Calculated properties

At the HSEsol level, MgInBi in F-43m shows a conventional cell volume (Z = 4) of 340.7 Å³.
At the DFT-PBEsol level, SbBPAs in R3m shows a unit cell volume (hexagonal axes, 12 atoms) of 244.1 Å³.